r²SCAN gives the (102) surface of Nd2Zn6PbGe2 [Amm2] a surface energy of 0.83 J/m². r²SCAN gives Al$_{2}$AsSb [P3m1, trigonal] ((0001) biaxial strain, ε = -0.5%) a lattice strain perpendicular to the (0001) planes of 0.216 %. r²SCAN gives BaCaGa [P4/nmm, tetragonal] a magnetic moment of 0.31 μB per atom. r²SCAN gives Cr4GaAlC2 [P-6m2] a stiffness matrix element C$_{11}$ of 331 GPa, a stiffness matrix element C$_{12}$ of 67.7 GPa, a stiffness matrix element C$_{13}$ of 89.9 GPa, a stiffness matrix element C$_{33}$ of 336 GPa and a stiffness matrix element C$_{44}$ of 127 GPa. r2SCAN+U predicts that Cu$_{3}$Ni$_{4}$NbO$_{12}$ [Im$\bar{3}$, cubic] has a frequency of the uppermost O NQR line of 0.995 MHz. r²SCAN predicts that Ca$_{2}$CuAu$_{4}$Ga$_{3}$ [P$\bar{4}$m2, tetragonal] has an avg. Bader charge (Ca) of 1.48 e, an avg. Bader charge (Cu) of 0.07 e, an avg. Bader charge (Au) of -1.04 e and an avg. Bader charge (Ga) of 0.37 e. r2SCAN+rVV10 gives CuPO4 [Cc] an EFG tensor eigenvalue V$_{zz}$ for Cu of -19.3 ×10²¹ V/m², a (V$_{xx}$ − V$_{yy}$)/V$_{zz}$ at the Cu site of 0.11, a Cu NQCC (absolute value) of 102 MHz, a frequency of the uppermost Cu NQR line of 51.3 MHz, an EFG tensor eigenvalue V$_{zz}$ for P of 3.23 ×10²¹ V/m² and a (V$_{xx}$ − V$_{yy}$)/V$_{zz}$ at the P site of 0.43. r²SCAN predicts that Y$_{8}$RhZn$_{2}$ [C2/m, monoclinic] (remark: metallic, and in good metals electrons carry most of the heat) has a ratio of bulk modulus to shear modulus of 2.73, a longitudinal acoustic velocity of 3.86 km s⁻¹, a transverse wave speed c$_{T}$ of 1.91 km s⁻¹, a mean sound velocity v$_{m}$ of 2.15 km s⁻¹, a Debye characteristic temperature of 214 K and a κ$_{min}$ of 0.48 W/(m·K). r2SCAN+U gives Ca$_{5}$Co$_{3}$Si$_{4}$O$_{16}$ [P$\bar{1}$, triclinic] an avg. Bader charge (Ca) of 1.62 e, an avg. Bader charge (Co) of 1.40 e, an avg. Bader charge (Si) of 3.29 e and an avg. Bader charge (O) of -1.59 e. r2SCAN and HSE06 gives SrLaMgRuO6 [Pc] a stiffness matrix element C$_{11}$ of 264 GPa, a stiffness matrix element C$_{12}$ of 104 GPa, a stiffness matrix element C$_{13}$ of 114 GPa, a stiffness matrix element C$_{22}$ of 227 GPa, a stiffness matrix element C$_{23}$ of 82.7 GPa and a stiffness matrix element C$_{33}$ of 258 GPa. r2SCAN+rVV10 gives CdCr$_{2}$SnO$_{6}$ [R3, rhombohedral] a largest atomic spin magnetic moment of 2.888 Bohr magnetons. r²SCAN gives Rh$_{5}$Cu$_{3}$Ga$_{11}$(01$\bar{1}$2) surface [R3m, rhombohedral] a surface energy of 1.28 J/m².